Simulation summary

[SevenNet-0 (machine-learned potential)] ZnCa2NAs (space group P21/m): conventional cell volume = 199.4 Å³, number of formula units Z = 2
[PET-OMat-S (machine-learned potential)] ZrVO4 (space group P-4m2): conventional cell volume (6 atoms) = 63.97 Å³
[hybrid DFT (HSE06)] HfZrTi2Ta4Ge4 (space group Amm2): conventional cell volume = 425.4 Å³, number of formula units Z = 2
[DFT (r2SCAN)] ZnIrLa (space group P-62m): conventional cell volume = 187.6 Å³, number of formula units Z = 3
[r2SCAN+rVV10] Sc2LaTe4 (space group Pnma): conventional cell volume (Z = 4) = 830.5 Å³
[DFT (PBEsol)] EuPdCdZn (space group F-43m): conventional cell volume (16 atoms) = 318.5 Å³, volume per atom = 19.91 Å³
[rev-vdW-DF2] PbP6 (space group P-1): conventional cell volume = 145.8 Å³, number of formula units Z = 1
[DFT (r2SCAN)] PdTa2 (space group P4/nmm): conventional cell volume = 101.4 Å³, number of formula units Z = 2
[HISS] Y3GeC (space group Pm-3m): conventional cell volume = 110.6 Å³, number of formula units Z = 1, volume per atom = 22.11 Å³
[rev-vdW-DF2] In2Zn4YLaMg2 (space group C222): conventional cell volume = 431.6 Å³, number of formula units Z = 2
[HSE06+D3] GaSe (space group C2/m): conventional cell volume (24 atoms) = 575.8 Å³
[rVV10] C5H4N2O3Se2 (space group P-1): conventional cell volume = 375.9 Å³, number of formula units Z = 2, volume per atom = 11.75 Å³
[DFT (PBEsol)] AuKS2 (space group Cmcm): conventional cell volume (16 atoms) = 494.5 Å³
[DFT (r2SCAN)] In8Au2PdNi (space group I4/mmm): conventional cell volume = 529.2 Å³, number of formula units Z = 2
[MEAM (force field)] Al3Ni7 (space group C2/m): conventional cell volume = 230.5 Å³, number of formula units Z = 2
[DFT (r2SCAN)] Al4SiO8 (space group F-43m): conventional cell volume = 479.4 Å³, number of atoms in the cell = 52, volume per atom = 9.220 Å³
[DFT (r2SCAN)] HfSb2 (hafnium diantimonide) (space group I4/mcm): conventional cell volume (Z = 4) = 286.6 Å³, volume per atom = 23.89 Å³
[r2SCAN+rVV10] CdMgGe2P4 (space group I-4): conventional cell volume = 352.6 Å³, number of formula units Z = 2, volume per atom = 22.04 Å³
[DFT (r2SCAN)] ZnNi6Mn (space group P4/mmm): conventional cell volume = 88.48 Å³, number of formula units Z = 1
[r2SCAN+D3(BJ)] SnZrHfS3Se3 (space group Cm): conventional cell volume (18 atoms) = 437.9 Å³, volume per atom = 24.33 Å³
[DFT (r2SCAN)] HfZn4 (space group Imma): conventional cell volume (Z = 4) = 311.8 Å³
[DFT (r2SCAN)] Cu6AgGe (space group P-6m2): conventional cell volume (8 atoms) = 101.3 Å³
[PBE+D3(BJ)] Ti2SSe2Te (space group Cm): conventional cell volume = 255.1 Å³, number of formula units Z = 2
[BEEF-vdW] Zn2SnCdTe4 (space group I-4): conventional cell volume (16 atoms) = 576.4 Å³, volume per atom = 36.03 Å³